Q: What does r2SCAN give for the Mo 3d core level of Mo3Al8 (C2/m, monoclinic) (reference: molybdenum, in space group 229)?
A: The BE relative to EF is 227.34 eV, the XPS chemical shift is -0.56 eV, the initial-state core-level shift is -0.74 eV and the final-state part of the XPS binding energy shift is 0.18 eV.

Q: What does HSE06 give for the Al 2p3/2 core level of ThRhAl (P-62m)?
A: The BE relative to EF is 72.08 eV.

Task: estimate the r2SCAN result for the O 1s core level of B-phase vanadium(IV) oxide (reference: IrO2, in space group 136).
Answer: BE relative to EF 529.44 eV, XPS chemical shift -0.56 eV, initial-state core-level shift -0.80 eV and final-state part of the XPS binding energy shift 0.24 eV

Task: estimate the r2SCAN result for the Fe 2p core level of L12 FeNi3 (Pm-3m, cubic) (reference: LaFePO, in space group 129).
Answer: BE relative to EF 708.15 eV, XPS chemical shift 1.35 eV, initial-state core-level shift 1.24 eV and final-state part of the XPS binding energy shift 0.11 eV